Calculated properties

According to r2SCAN meta-GGA, La2Cu5Ge3 (space group No. 72) has a volume of the conventional unit cell (Z = 4) of 713.2 Å³ and a volume per atom of 17.83 Å³.
According to AM05, LaZnGa (space group No. 194) has a volume of the conventional unit cell of 135.0 Å³, a number of atoms in the cell of 6 and a volume per atom of 22.50 Å³.
According to r2SCANh, β-GaAlO3 has a volume of the conventional unit cell of 195.2 Å³, a number of atoms in the cell of 20 and a volume per atom of 9.760 Å³.
At the SevenNet-0 (machine-learned potential) level, ordered MgZr0.5Ti0.5O3 (space group No. 123) shows a volume of the conventional unit cell (10 atoms) of 128.2 Å³ and a volume per atom of 12.82 Å³.
According to PBE0, calcium metavanadate (space group No. 12) (remark: it relaxed far from the starting structure) has a volume of the conventional unit cell of 272.3 Å³, a number of atoms in the cell of 18 and a volume per atom of 15.13 Å³.
According to MS-B86bl, Nb3Te (space group No. 223) has a volume of the conventional unit cell of 144.6 Å³, a number of atoms in the cell of 8 and a volume per atom of 18.08 Å³.
According to r2SCAN meta-GGA, Ir2TiGa (space group No. 225) has a volume of the conventional unit cell of 231.1 Å³, a number of atoms in the cell of 16 and a volume per atom of 14.44 Å³.
According to r2SCAN meta-GGA, In3Ga2AlAs6 (space group No. 156) has a volume of the conventional unit cell (Z = 1) of 307.3 Å³.
At the r2SCAN+rVV10 level, HgIn2O4 (space group No. 227) shows a volume of the conventional unit cell (56 atoms) of 791.8 Å³.
According to BEEF-vdW, SrCuTeO6 (space group P312) has a volume of the conventional unit cell of 128.6 Å³, a number of atoms in the cell of 9 and a volume per atom of 14.29 Å³.
At the r2SCAN meta-GGA level, NbSiSb (space group No. 129) shows a volume of the conventional unit cell of 109.9 Å³ and a number of atoms in the cell of 6.
At the r2SCAN+rVV10 level, TlDySe2 (space group No. 166) shows a volume of the conventional unit cell (hexagonal axes, Z = 3) of 340.4 Å³ and a volume per atom of 28.37 Å³.